{"formula": "InAsS4", "sg": "I-4", "case": "holes", "xc": "HSE06 + spin-orbit coupling", "peak relaxation-time-normalized power factor at 300 K [×10¹⁰ W/(m K² s)]": 22, "peak relaxation-time-normalized power factor at 600 K [×10¹⁰ W/(m K² s)]": 39, "peak relaxation-time-normalized power factor at 900 K [×10¹⁰ W/(m K² s)]": 46}
{"formula": "AlGaSe3", "sg": "Pmm2", "case": "2 + 2 superlattice", "xc": "HSE", "ΔEf [eV/atom]": -0.84}
{"formula": "SrHfF6", "sg": "P21/c", "xc": "HSE", "electronic contribution to the dielectric constant": 2.06, "refraction index": 1.43, "birefringence Δn": 0.022, "reflectivity below the band gap": 0.032, "electronic part of the polarisability (αel) [Å³ per formula unit]": 7.96}
{"formula": "alpha-CsCl", "sg": "Pm-3m", "case": "(110)-oriented surface, CsCl termination above CsCl", "xc": "r²SCAN+rVV10", "energy of filled surface states above the top of the valence band [eV]": 0.35, "direction-averaged surface stress (tensile positive) [N/m]": 0.3}
{"formula": "HfMoN2", "sg": "Pnma", "xc": "r²SCAN", "bulk elastic modulus [GPa]": 306}
{"formula": "γ-ZrH", "sg": "P42/mmc", "xc": "r²SCAN", "mean Zr on-site force constant [N/m]": 159, "mean H on-site force constant [N/m]": 90}
{"formula": "Pb2CdSnTe4", "sg": "Cccm", "case": "+1.6% uniaxial strain along [100], other dimensions held", "xc": "r²SCAN", "mean nearest-neighbor separation [angstrom]": 3.149, "shortest bond length from Sn to its first coordination sphere [angstrom]": 3.151, "longest Sn–neighbour distance in the first coordination sphere [angstrom]": 3.216}
{"formula": "Sc2Pt", "sg": "Pnma", "xc": "r²SCAN", "interband imaginary permittivity ε″ at 3 eV": 9.2, "interband imaginary permittivity ε″ at 5 eV": 10}
{"formula": "ordered BeSe0.5S0.5", "sg": "P-4m2", "xc": "r²SCAN", "remark": "signs depend on the cell's orientation", "piezoelectric strain coefficient d15 [pC/N]": -3.3, "piezoelectric strain coefficient d31 [pC/N]": -1.6}
{"formula": "LiZrNiGa", "sg": "F-43m", "xc": "r²SCAN", "electron effective mass m* [m_0]": 1.10}
{"formula": "perite (PbBiO2Cl)", "xc": "LDA", "ΔEf [eV/atom]": -1.50}
{"formula": "Ag3PTe4", "sg": "Pmn21", "xc": "r²SCAN+rVV10", "Pugh's ductility index (B/G)": 3.36, "longitudinal sound velocity vL [km/s]": 3.09, "S-wave velocity VS [km/s]": 1.42, "Debye sound velocity vD [km/s]": 1.60, "Debye temp. [K]": 154, "amorphous limit of the lattice thermal conductivity [W/mK]": 0.34}